crystal; space group; method; result
wurtzite CdS; P63mc; LDA; "cell volume 95.08 Å³; number of formula units Z 2"
Zn16PdSn15O48; #146; r2SCANh; cell volume (hexagonal axes, 240 atoms) 2659 Å³
TlTaF6; #166; PBEsol; "cell volume (hexagonal axes) 411.2 Å³; number of formula units Z 3"
InGa2N3; #44; PBE; "cell volume 156.9 Å³; number of formula units Z 2; volume per atom 13.08 Å³"